Calculated properties

| Compound | Space group | Theory | Inelastic lifetime τ of 2 eV electrons in the G0W0 approximation [fs] | Inelastic mean free path (IMFP) of 2 eV electrons from G₀W₀ [nm] | Inelastic mean free path (IMFP) of 5 eV electrons from G₀W₀ [nm] | τ$_{h}$ at 2 eV (G₀W₀) [fs] | Hole IMFP at 2 eV (G0W0) [nm] |
|---|---|---|---|---|---|---|---|
| PdPt$_{4}$Sb$_{2}$ | #123 | G₀W₀@r2SCAN | 8.8 | 7.3 | 2.16 | 8.8 | 2.2 |